orthorhombic MgFeGaO4 (space group Imma, orthorhombic) / hybrid DFT (HSE06) (remark: the magnetic order is undecided) / total spin moment: 0.00 μB/formula unit
hexagonal ZrReS2Te2 (space group P-6m2, hexagonal) / DFT-PBE / magnetic moment: 0.00 μB per formula unit
orthorhombic Zn(OH)Br (space group P212121, orthorhombic) / r²SCAN+rVV10 / magnetic moment: 0.00 μB per formula unit
Ni5Be4Si3 (space group R-3m) / DFT-PBEsol / net magnetic moment: 0.00 μB per formula unit
orthorhombic TiVO4 (space group Cmmm, orthorhombic) / DFT (r2SCAN) / magnetic moment: 1.00 μB/formula unit
DyYN2 (space group P4/mmm) / DFT (LDA) (remark: another spin order may be lower) / total magnetic moment: 5.04 μB/formula unit
tetragonal LaFe2P2 (space group I4/mmm, tetragonal) / DFT-PBE / total magnetic moment: 0.00 μB per formula unit
monoclinic HgCdSeS (space group Cc, monoclinic) / DFT (r2SCAN) / total spin moment per formula unit: 0.00 μB
rhombohedral CaGe3Se4 (space group R3, rhombohedral) / B3LYP / total spin moment per formula unit: 0.00 μB
monoclinic SrScC3 (space group C2/m, monoclinic) / r²SCAN+rVV10 / magnetic moment per formula unit: 0.00 μB
orthorhombic NaRhGeO4 (space group Pmmn, orthorhombic) / DFT (r2SCAN) / net magnetic moment: 0.00 μB/formula unit
TaW3SiP (space group C2) / DFT (r2SCAN) / total magnetic moment: 0.00 μB/formula unit
Sr2Sc5In3O2 (space group I4/mmm) / DFT (r2SCAN) / net magnetic moment per formula unit: 0.00 μB
hexagonal CrGa2 (space group P6/mmm, hexagonal) / DFT-PBE / total spin moment: 0.00 μB/formula unit
tetragonal KBa4Be4V2O6(BO3)4ICl2 (space group P42nm, tetragonal) / DFT-PBEsol / magnetic moment per formula unit: 0.00 μB
Bi2OCl2F2 (space group P21/m) / r²SCAN+rVV10 / net moment: 0.00 μB/formula unit
Co5Si (space group Cmmm) / DFT-PBEsol / net moment: 5.52 μB per formula unit
cubic Li5Mg3Pt8 (space group Pm-3m, cubic) / DFT (r2SCAN) / net magnetic moment per formula unit: 0.00 μB
orthorhombic MnPd5 (space group Cmmm, orthorhombic) / PBEsol+SOC / magnetic moment per formula unit: 4.99 μB
trigonal Mn3RuGaSb5 (space group P3m1, trigonal) / r²SCAN+rVV10 (remark: the magnetic order is undecided) / magnetic moment per formula unit: 11.10 μB
orthorhombic TaTiFe (space group Imma, orthorhombic) / DFT-PBEsol / total spin moment: 0.42 μB per formula unit
α-NaFeO2-type SrHfN2 (space group R-3m) / r²SCAN+rVV10 / total spin moment: 0.00 μB/formula unit
YMn2Ga5 (space group I4/mmm) / DFT (r2SCAN) / magnetic moment: 0.00 μB/formula unit
monoclinic CdAl2Te4 (space group Pc, monoclinic) / r²SCAN+rVV10 / magnetic moment per formula unit: 0.00 μB